Computed values

* monoclinic BaCrF6 (space group C2/m): r2SCAN+U effective electron mass at 3° to the c direction 9.4 mₑ, CB effective mass m_e* at 3° from the a* direction 44 mₑ
* monoclinic RbLiAg2Te2 (space group C2/m): r2SCAN+rVV10 electron effective mass at 7° from the normal to the ab plane 0.16 mₑ, effective electron mass at 7° to the a direction 0.32 mₑ, electron effective mass along [010] 0.71 mₑ
* rhombohedral Rb3K2AuBi2 (space group R-3m): r2SCAN+rVV10 in-plane electron effective mass m*_ab 0.20 mₑ, electron effective mass along the c axis 0.14 mₑ
* CrO3 (space group Pmc21): r2SCAN+rVV10 electron effective mass along the a axis 0.81 mₑ, electron effective mass along [010] 3.9 mₑ, electron effective mass along the c axis 6.7 mₑ
* In2AlCrTe6 (space group C2/c): r2SCAN+rVV10 electron effective mass at 2° from the normal to the ab plane 1.1 mₑ, effective electron mass at 2° to the a direction 1.5 mₑ, electron effective mass along [010] 2.9 mₑ
* monoclinic Sr(BrO3)2 (space group Cc): r²SCAN electron m* at 2° relative to [101] 2.7 mₑ, electron effective mass along [010] 7.6 mₑ, electron m* at 3° relative to [10−1] 8.4 mₑ
* monoclinic C21H14N2O (space group P21): r2SCAN+rVV10 CB effective mass m_e* at 6° from the a* direction 6.4 mₑ, effective electron mass at 6° to the c direction 23 mₑ, electron effective mass along [010] 30 mₑ
* monoclinic Rb3Tb2DyTe6 (space group C2/m): r2SCAN+rVV10 electron effective mass along the a axis 0.41 mₑ, electron effective mass along [010] 0.41 mₑ, effective mass of electrons along the ab-plane normal 0.71 mₑ
* monoclinic C14H20Cl2N2Na2O7S2 (space group C2): r2SCAN+rVV10 electron effective mass perpendicular to the bc plane 3.8 mₑ, electron effective mass along the c axis 11 mₑ, electron effective mass along [010] 13 mₑ
* Rb5TaS4F2 (space group Amm2): r2SCAN+rVV10 electron effective mass along the c axis 1.4 mₑ, electron effective mass along [010] 3.4 mₑ, electron effective mass along the a axis 3.5 mₑ
* trigonal Sr3CoTa2O9 (space group P-3m1): r2SCAN+U in-plane electron effective mass m*_ab 0.77 mₑ, electron effective mass along the c axis 1.0 mₑ
* tetragonal Rb2SeI4 (space group I4/mmm): r2SCAN+rVV10 in-plane electron effective mass m*_ab 0.34 mₑ, electron effective mass along the c axis 48 mₑ
* hexagonal CmCd3P3 (space group P63/mmc): r²SCAN in-plane electron effective mass m*_ab 0.31 mₑ, electron effective mass along the c axis 46 mₑ
* monoclinic RbNaAs2O6 (space group C2/c): r²SCAN effective electron mass at 6° to the c direction 0.48 mₑ, electron effective mass along [010] 0.60 mₑ, CB effective mass m_e* at 6° from the a* direction 0.63 mₑ
* BaSrBiInO6 (space group P42/nnm): r²SCAN in-plane electron effective mass m*_ab 0.34 mₑ, electron effective mass along the c axis 0.36 mₑ
* Sr10Mg5W3Mo2O30 (space group I4/m): r²SCAN in-plane electron effective mass m*_ab 1.1 mₑ
* AuAsAt (space group P-1): r2SCAN+rVV10 electron m* at 17° relative to [1−1−1] 0.19 mₑ, effective electron mass at 28° to the a direction 0.77 mₑ, electron effective mass at 25° from the normal to the ac plane 1.9 mₑ
* orthorhombic K2LiSrBr5 (space group Cmc21): r2SCAN+rVV10 electron effective mass along the a axis 0.34 mₑ, electron effective mass along the c axis 0.41 mₑ, electron effective mass along [010] 0.47 mₑ
* monoclinic Li2ZnSnSe4 (space group Pc): r²SCAN electron effective mass at 4° from the normal to the ab plane 0.32 mₑ, effective electron mass at 4° to the a direction 0.33 mₑ, electron effective mass along [010] 0.48 mₑ
* Rb2LiCuCl4 (space group Fddd): r2SCAN+rVV10 electron effective mass along the a axis 0.42 mₑ, electron effective mass along [010] 0.42 mₑ, electron effective mass along the c axis 0.43 mₑ
* triclinic C14H12ClNO2S (space group P-1): r2SCAN+rVV10 effective electron mass at 5° to the a direction 1.6 mₑ, electron effective mass at 6° from the normal to the ac plane 3.0 mₑ, electron effective mass at 2° from the normal to the ab plane 19 mₑ
* monoclinic RbBrCl6 (space group C2/m): r2SCAN+rVV10 electron effective mass at 24° from the normal to the ab plane 0.60 mₑ, electron effective mass along [010] 0.67 mₑ
* trigonal KTlPuBr6 (space group P-31c): r2SCAN+rVV10 in-plane electron effective mass m*_ab 35 mₑ, electron effective mass along the c axis 28 mₑ
* orthorhombic BaSn2O3 (space group Pca21): r2SCAN+rVV10 electron effective mass along the c axis 0.32 mₑ, electron effective mass along the a axis 1.8 mₑ, electron effective mass along [010] 5.7 mₑ
* trigonal Ba6PtRu2O12Cl2 (space group P-3m1): r²SCAN in-plane electron effective mass m*_ab 2.8 mₑ
* hexagonal MoAt3 (space group P63/mcm): r2SCAN+rVV10 in-plane electron effective mass m*_ab 1.8 mₑ, electron effective mass along the c axis 0.56 mₑ
* triclinic C11H14ClN3O3S (space group P-1): r2SCAN+rVV10 effective electron mass at 11° to the c direction 3.7 mₑ, CB effective mass m_e* at 12° from the a* direction 20 mₑ
* trigonal RbNiRuCl6 (space group P312): r2SCAN+U+rVV10 in-plane electron effective mass m*_ab 37 mₑ
* Cs4KH3F2 (space group Immm): r2SCAN+rVV10 electron effective mass along the a axis 0.46 mₑ, electron effective mass along [010] 0.96 mₑ, electron effective mass along the c axis 1.9 mₑ
* rhombohedral CoRuF6 (space group R-3): r2SCAN+U in-plane electron effective mass m*_ab 17 mₑ, electron effective mass along the c axis 36 mₑ
* orthorhombic KTl2I3 (space group Immm): r2SCAN+rVV10 electron effective mass along [010] 0.31 mₑ, electron effective mass along the a axis 0.50 mₑ, electron effective mass along the c axis 0.78 mₑ
* triclinic Ag4GeO4 (space group P-1): r²SCAN effective electron mass at 5° to the c direction 0.40 mₑ, electron m* at 13° relative to [1−10] 0.43 mₑ, electron m* at 24° relative to [110] 0.56 mₑ